Task: estimate the SevenNet-0 (machine-learned potential) result for tetragonal TiSr2N2Br2 (I4/mmm, No. 139) (remark: doubtful: it relaxed to a cell whose proportions differ from the given one's by over 8%).
Answer: conventional cell volume 293.6 Å³ and number of atoms in the cell 14

Q: What does r²SCAN give for monoclinic ThY6CaC10 (Pm, No. 6)?
A: The conventional cell volume (72 atoms) is 1184 Å³.

Q: What does GGA-PBEsol give for tetragonal AgCoZr4 (P4/mcc, No. 124)?
A: The conventional cell volume (12 atoms) is 230.0 Å³ and the volume per atom is 19.16 Å³.

Q: What does PBEsol, at 300 K with vibrations, on the crystal relaxed again in that give for monoclinic B4C (tetraboron carbide) (Cm, No. 8)?
A: The conventional cell volume (30 atoms) is 217.8 Å³.